Q: What does r2SCAN+rVV10 give for CH3CsN2O (P212121)?
A: The C_v(50 K) is 35.2 J/(mol K), the C_v(100 K) is 57.6 J/(mol K), the C_v(200 K) is 77.6 J/(mol K), the C_v(298 K) is 96.0 J/(mol K), the C_v(600 K) is 136.0 J/(mol K) and the C_v(1000 K) is 161.6 J/(mol K).

Task: estimate the r2SCAN meta-GGA result for rhombohedral Sc-Mn-Zn compound ScMnZn17 (No. 160).
Answer: E_hull 42 meV per atom, cohesive energy 1.79 eV per atom, electronic density of states at the Fermi level N(E_F) 0.26 per eV per atom, γ_bare 11.8 mJ/(mol K²) and ρ_calc 7.11 g cm⁻³